{"compound": "tetragonal ordered AgI0.5Br0.5", "space_group": "I-42d", "method": "r²SCAN+rVV10", "hole mass (in the ab plane) [m_e]": 1.1, "hole mass (along c) [m_e]": 1.0}
{"compound": "monoclinic TcC4H6S4", "space_group": "C2/m", "method": "r²SCAN+rVV10", "hole mass (at 5° from c) [m_e]": 3.4, "hole mass (along b) [m_e]": 7.2, "hole mass (at 5° from the normal to the bc plane) [m_e]": 12}
{"compound": "rhombohedral Hf7Ca2O16", "space_group": "R-3", "method": "r²SCAN", "hole mass (in the ab plane) [m_e]": 2.9, "hole mass (along c) [m_e]": 39}
{"compound": "monoclinic Ru2MgSr3O9", "space_group": "P2_1/c", "method": "r²SCAN", "hole mass (along b) [m_e]": 3.0, "hole mass (along c) [m_e]": 3.7, "hole mass (along a) [m_e]": 9.0}
{"compound": "TlYSi2O6", "space_group": "C2/c", "method": "r²SCAN", "hole mass (at 8° from the normal to the ab plane) [m_e]": 0.79, "hole mass (at 8° from a) [m_e]": 2.9, "hole mass (along b) [m_e]": 18}
{"compound": "triclinic CoSb2O3I2", "space_group": "P-1", "method": "r²SCAN+U+rVV10", "hole mass (at 14° from [110]) [m_e]": 0.98, "hole mass (at 24° from [1−10]) [m_e]": 1.1, "hole mass (at 14° from the normal to the ab plane) [m_e]": 8.7}
{"compound": "orthorhombic ZrInCuS3", "space_group": "Cmcm", "method": "r²SCAN", "hole mass (along b) [m_e]": 0.40, "hole mass (along c) [m_e]": 0.42, "hole mass (along a) [m_e]": 1.2}
{"compound": "Ba3SrNb2O9", "space_group": "P63/m", "method": "r²SCAN", "hole mass (in the ab plane) [m_e]": 8.2, "hole mass (along c) [m_e]": 36}